HSEsol predicts that NaBaAs in P63/mmc has a unit-cell volume of 175.9 Å³ and a number of atoms in the cell of 6.
WC gives cubic TaAlF$_6$ in Fm-3m a unit cell volume (Z = 4) of 717.0 Å³ and a volume per atom of 22.41 Å³.
PBEsol+D3 predicts that rhombohedral RbBrCl$_2$ in R-3m has a unit-cell volume (hexagonal axes, 12 atoms) of 346.3 Å³ and a volume per atom of 28.86 Å³.
DFT (r2SCAN) gives rhombohedral Pd$_2$NiGe$_4$ in R-3m a unit cell volume (hexagonal axes, 21 atoms) of 344.4 Å³.